First-principles data

C12H17NO4 in P-1 by r²SCAN+rVV10 -> density-of-states mass of conduction electrons 7.2 m₀, NC (300 K) 4.9e+20 cm^-3, energy separation to the next conduction band 0.04 eV, effective mass of holes 8.0 m₀, DOS effective mass m*_DOS (holes) 5.7 m₀, VB effective density of states at room temperature 3.4e+20 cm^-3
Ba₂MgO₆Rh in Fm3̄m, No. 225 by r2SCAN meta-GGA -> density-of-states mass of conduction electrons 1.0 m₀, NC (300 K) 2.5e+19 cm^-3, separation between the lowest conduction band and the next one of the same spin 0.47 eV, effective mass of holes 2.2 m₀, DOS effective mass m*_DOS (holes) 3.9 m₀, VB effective density of states at room temperature 1.9e+20 cm^-3
Ba₄N₄Ti in P1̄, No. 2 by r2SCAN meta-GGA -> density-of-states mass of conduction electrons 1.6 m₀, NC (300 K) 5.1e+19 cm^-3, energy separation to the next conduction band 0.26 eV, effective mass of holes 1.3 m₀, DOS effective mass m*_DOS (holes) 1.3 m₀, VB effective density of states at room temperature 3.9e+19 cm^-3
CaO₆SrTi₂ in Cmcm, No. 63 by r2SCAN meta-GGA -> density-of-states mass of conduction electrons 1.9 m₀, NC (300 K) 6.5e+19 cm^-3, energy separation to the next conduction band 0.00 eV, effective mass of holes 1.9 m₀, DOS effective mass m*_DOS (holes) 3.9 m₀, VB effective density of states at room temperature 1.9e+20 cm^-3
C₁₇H₁₉NO₂ in P2₁, No. 4 by r²SCAN+rVV10 -> density-of-states mass of conduction electrons 6.1 m₀, NC (300 K) 3.8e+20 cm^-3, energy separation to the next conduction band 0.00 eV, effective mass of holes 8.3 m₀, DOS effective mass m*_DOS (holes) 7.2 m₀, VB effective density of states at room temperature 4.9e+20 cm^-3
BaF₈RuTl₂ in P2/m, No. 10 by r2SCAN meta-GGA -> density-of-states mass of conduction electrons 14 m₀, NC (300 K) 1.3e+21 cm^-3, separation between the lowest conduction band and the next one of the same spin 0.00 eV, effective mass of holes 12 m₀, DOS effective mass m*_DOS (holes) 13 m₀, VB effective density of states at room temperature 1.2e+21 cm^-3
CoC₆N₆H₃ (trihydrogen hexacyanocobaltate) in P3̄1m, No. 162 by r2SCAN meta-GGA -> density-of-states mass of conduction electrons 13 m₀, NC (300 K) 1.1e+21 cm^-3, energy separation to the next conduction band 0.00 eV, effective mass of holes 5.6 m₀, DOS effective mass m*_DOS (holes) 13 m₀, VB effective density of states at room temperature 1.2e+21 cm^-3
NaCeMgBr6 in P-31c by r²SCAN+U -> density-of-states mass of conduction electrons 37 m₀, NC (300 K) 5.7e+21 cm^-3, separation between the lowest conduction band and the next one of the same spin 0.00 eV, energy separation to the opposite-spin conduction band minimum 0.83 eV, DOS effective mass m*_DOS (holes) 25 m₀, VB effective density of states at room temperature 3.2e+21 cm^-3
AgAsO₄Zn in I4̄, No. 82 by r2SCAN meta-GGA -> density-of-states mass of conduction electrons 0.36 m₀, NC (300 K) 5.4e+18 cm^-3, energy separation to the next conduction band 4.75 eV, effective mass of holes 2.5 m₀, DOS effective mass m*_DOS (holes) 9.0 m₀, VB effective density of states at room temperature 6.7e+20 cm^-3
AgF₆KZr in P312, No. 149 by r2SCAN meta-GGA -> density-of-states mass of conduction electrons 0.75 m₀, NC (300 K) 1.6e+19 cm^-3, energy separation to the next conduction band 1.22 eV, DOS effective mass m*_DOS (holes) 43 m₀, VB effective density of states at room temperature 7.1e+21 cm^-3, splitting of the top two valence bands 0.00 eV
C₄H₁₈B₂P₂ in P2₁/c, No. 14 by r²SCAN+rVV10 -> density-of-states mass of conduction electrons 2.4 m₀, NC (300 K) 9.5e+19 cm^-3, energy separation to the next conduction band 0.00 eV, effective mass of holes 5.3 m₀, DOS effective mass m*_DOS (holes) 9.9 m₀, VB effective density of states at room temperature 7.8e+20 cm^-3
orthorhombic trilithium hexafluoroferrate by r²SCAN+U -> density-of-states mass of conduction electrons 30 m₀, NC (300 K) 4.2e+21 cm^-3, separation between the lowest conduction band and the next one of the same spin 0.00 eV, energy separation to the opposite-spin conduction band minimum 3.93 eV, effective mass of holes 26 m₀, DOS effective mass m*_DOS (holes) 14 m₀
GaSnBr3 in R3c by r²SCAN+rVV10 -> density-of-states mass of conduction electrons 3.8 m₀, NC (300 K) 1.8e+20 cm^-3, energy separation to the next conduction band 0.00 eV, effective mass of holes 1.3 m₀, DOS effective mass m*_DOS (holes) 1.5 m₀, VB effective density of states at room temperature 4.7e+19 cm^-3
CaGa₂MoO₆ in C2/c, No. 15 by r²SCAN+U -> density-of-states mass of conduction electrons 9.5 m₀, NC (300 K) 7.3e+20 cm^-3, separation between the lowest conduction band and the next one of the same spin 1.01 eV, effective mass of holes 5.1 m₀, DOS effective mass m*_DOS (holes) 7.0 m₀, VB effective density of states at room temperature 4.7e+20 cm^-3
CuLi₄O₆Ta in C2, No. 5 by r2SCAN meta-GGA -> density-of-states mass of conduction electrons 22 m₀, NC (300 K) 2.5e+21 cm^-3, separation between the lowest conduction band and the next one of the same spin 0.00 eV, effective mass of holes 11 m₀, DOS effective mass m*_DOS (holes) 20 m₀, VB effective density of states at room temperature 2.3e+21 cm^-3
Li₇O₆Pu in R3, No. 146 by r2SCAN meta-GGA -> density-of-states mass of conduction electrons 22 m₀, NC (300 K) 2.6e+21 cm^-3, separation between the lowest conduction band and the next one of the same spin 0.41 eV, energy separation to the opposite-spin conduction band minimum 0.41 eV, effective mass of holes 13 m₀, DOS effective mass m*_DOS (holes) 11 m₀